DFT results

We ran HSE06 on a substitutionally disordered alloy of (Ta₀.₃₇₅V₀.₆₂₅)₂O₅ (C2/c) and found that its computed band gap with spin-orbit coupling is 3.06 eV.